{"formula": "tetragonal TiCoNi2", "sg": "P4/mmm", "xc": "r2SCAN meta-GGA", "ρ [g/cm^3]": 8.168, "mean nearest-neighbor separation [Å]": 2.494, "lattice parameter along the a axis [Å]": 3.527, "unit cell dimension c [Å]": 3.664, "average distance from the Co site to its 12 nearest neighbors [Å]": 2.526}
{"formula": "tetragonal Cs2HgF4", "sg": "I4/mmm", "case": "(0 0 1) surface, 7.1 Å film", "xc": "HSE06 hybrid DFT", "surface electron affinity [eV]": 1.99}
{"formula": "orthorhombic Ti3Zn2Cd", "sg": "Cmmm", "xc": "r2SCAN meta-GGA", "lowest optical-branch frequency at the BZ center (negative for an imaginary mode) [cm-1]": 122.8}
{"formula": "triclinic C15H13MnN2O4", "sg": "P-1", "xc": "r2SCAN+rVV10", "N 2p orbital occupancy per atom": 3.4, "barycentre of the filled part of the N 2p band referenced to the valence band edge E_v [eV]": -5.14, "H 1s orbital occupancy per atom": 0.7, "barycentre of the filled part of the H 1s band referenced to the valence band edge E_v [eV]": -6.09, "Mn 3d orbital occupancy per atom": 5.9, "barycentre of the filled part of the Mn 3d band referenced to the valence band edge E_v [eV]": -1.36}